## rhombohedral Ni2YCa (R3m)
r²SCAN+rVV10 results
L* (CIELAB colour): 75
CIELAB a* (+ red, − green): 2
b* value: -1
colour coordinate C* (CIELAB): 2

## orthorhombic ZnMg2Ca (Cmcm)
r2SCAN results
L* (CIELAB colour): 87
CIELAB a* (+ red, − green): 2
b* value: 4
colour coordinate C* (CIELAB): 4

## orthorhombic Ga9Ag2Ca3 (Immm)
r2SCAN results
L* (CIELAB colour): 84
CIELAB a* (+ red, − green): 0.00
b* value: 1
colour coordinate C* (CIELAB): 1

## tetragonal ordered Hf0.75Zr0.25Pd3 (P4/mmm)
r2SCAN results
L* (CIELAB colour): 82
CIELAB a* (+ red, − green): -2
b* value: -4
colour coordinate C* (CIELAB): 4

## Hf2Pd9Te (P4/mmm)
r2SCAN results
L* (CIELAB colour): 79
CIELAB a* (+ red, − green): -3
b* value: -3
colour coordinate C* (CIELAB): 4

## hexagonal GaZnCa (P6_3/mmc)
r2SCAN results
L* (CIELAB colour): 84
CIELAB a* (+ red, − green): -1
b* value: 16
colour coordinate C* (CIELAB): 16

## monoclinic AlY6Te5 (C2/m)
r²SCAN+rVV10 results
L* (CIELAB colour): 63
CIELAB a* (+ red, − green): -3
b* value: 9
colour coordinate C* (CIELAB): 9

## Sr2IrPt3Ga4 (P-4m2)
r2SCAN results
L* (CIELAB colour): 83
CIELAB a* (+ red, − green): -4
b* value: 6
colour coordinate C* (CIELAB): 7

## tetragonal Rh3NiLa2As4 (P-4m2)
r2SCAN results
L* (CIELAB colour): 71
CIELAB a* (+ red, − green): 1
b* value: 1
colour coordinate C* (CIELAB): 2

## orthorhombic ZnAg3Mg2 (Cmmm)
r2SCAN results
L* (CIELAB colour): 84
CIELAB a* (+ red, − green): 3
b* value: -9
colour coordinate C* (CIELAB): 9

## rhombohedral PdNi6Ca3B2 (R-3m)
r2SCAN results
L* (CIELAB colour): 78
CIELAB a* (+ red, − green): 0.00
b* value: 2
colour coordinate C* (CIELAB): 2

## hexagonal GaIrSr (P-6m2)
r2SCAN results
L* (CIELAB colour): 78
CIELAB a* (+ red, − green): -1
b* value: 0.00
colour coordinate C* (CIELAB): 1

## cubic CrV (Pm-3m)
r2SCAN results
L* (CIELAB colour): 80
CIELAB a* (+ red, − green): -3
b* value: -2
colour coordinate C* (CIELAB): 4

## monoclinic Zn2Pd2Mg2Sc (C2/m)
r2SCAN results
L* (CIELAB colour): 85
CIELAB a* (+ red, − green): 1
b* value: 8
colour coordinate C* (CIELAB): 8

## orthorhombic Al5Ir2Ba (Immm)
r2SCAN results
L* (CIELAB colour): 73
CIELAB a* (+ red, − green): 4
b* value: 9
colour coordinate C* (CIELAB): 9

## monoclinic Au4Ba3As4 (C2/m)
r²SCAN+rVV10 results
L* (CIELAB colour): 74
CIELAB a* (+ red, − green): -3
b* value: 6
colour coordinate C* (CIELAB): 7